GaN–amorphous Al$_{0.7}$Ho$_{0.3}$O$_{1.5}$ interface by r2SCAN (remark: a learned potential made the glass) -> density of the dielectric 4.90 g/cm3, electronic dielectric constant of the gate insulator 3.00
amorphous Tm0.7Al0.3O0.91N0.39 on GaN by r2SCAN (remark: a learned potential made the glass) -> density of the dielectric 7.761 g/cm3, electronic dielectric constant of the gate insulator 4.187
4H-SiC–amorphous La$_{0.6}$Hf$_{0.4}$O$_{1.7}$ interface by r2SCAN (remark: a learned potential made the glass) -> density of the dielectric 7.207 g/cm3, electronic dielectric constant of the gate insulator 4.134
4H-SiC–amorphous Zr$_{0.9}$Ti$_{0.1}$O$_2$ interface by r2SCAN (remark: a learned potential made the glass) -> density of the dielectric 5.157 g/cm3, electronic dielectric constant of the gate insulator 4.598